| Compound | Space group | Theory | Result |
|---|---|---|---|
| Ni3PS | No. 11 | r²SCAN | field gradient Vzz (P) 1.94 ×10²¹ V/m²; field gradient's asymmetry (P) 0.24; field gradient Vzz (S) 1.65 ×10²¹ V/m²; field gradient's asymmetry (S) 0.86; quadrupole coupling size (S) 2.76 MHz; highest NQR line (S) 1.54 MHz |
| Li2Ni3RhO8 | No. 12 | r2SCAN+U | field gradient Vzz (Li) -0.045 ×10²¹ V/m²; field gradient's asymmetry (Li) 0.31; quadrupole coupling size (Li) 0.044 MHz; highest NQR line (Li) 0.022 MHz; field gradient Vzz (Rh) -3.06 ×10²¹ V/m²; field gradient's asymmetry (Rh) 0.17 |
| Ca2Cu2Al3 | No. 12 | r²SCAN | field gradient Vzz (Ca) -2.59 ×10²¹ V/m²; field gradient's asymmetry (Ca) 0.81; quadrupole coupling size (Ca) 2.56 MHz; highest NQR line (Ca) 0.509 MHz; field gradient Vzz (Cu) 1.53 ×10²¹ V/m²; field gradient's asymmetry (Cu) 0.73 |
| Mg8CoGa2 | No. 12 | r²SCAN | field gradient Vzz (Co) 0.76 ×10²¹ V/m²; field gradient's asymmetry (Co) 0.88; quadrupole coupling size (Co) 7.74 MHz; highest NQR line (Co) 1.52 MHz; field gradient Vzz (Ga) 3.61 ×10²¹ V/m²; field gradient's asymmetry (Ga) 0.74 |